Calculations on ordered Si2.5Ge0.5C2 (space group Cm, #8) with SG4 (remark: doubtful: it includes the strain energy of another functional's geometry) yield a heat of formation of 0.0 eV/atom. With MACE-MPA-0 (machine-learned potential), we obtain for ordered Hg0.25Mg0.75Te0.5Se0.5 (space group Cmm2, #35) a heat of formation of -0.8 eV/atom.